* BaSnP (space group P4/nmm, tetragonal): r2SCAN+rVV10 Ba 5d projected DOS at the Fermi level (states/eV per Ba atom) 0.15, Sn 5s projected DOS at the Fermi level (states/eV per Sn atom) 0.046, Sn 5p projected DOS at the Fermi level (states/eV per Sn atom) 0.42, P 3p projected DOS at the Fermi level (states/eV per P atom) 0.37
* TaNi2B2 (space group I4/mmm, tetragonal): r²SCAN Ta 5d projected DOS at the Fermi level (states/eV per Ta atom) 0.56, Ni 3d projected DOS at the Fermi level (states/eV per Ni atom) 0.54, B 2p projected DOS at the Fermi level (states/eV per B atom) 0.16
* LaZn2GaGe (space group P4/nmm, tetragonal): r²SCAN Ge 4p projected DOS at the Fermi level (states/eV per Ge atom) 0.095
* Pd6CuIn5 (space group Immm): r²SCAN Pd 4d projected DOS at the Fermi level (states/eV per Pd atom) 0.24, Cu 3d projected DOS at the Fermi level (states/eV per Cu atom) 0.14, In 5s projected DOS at the Fermi level (states/eV per In atom) 0.082, In 5p projected DOS at the Fermi level (states/eV per In atom) 0.36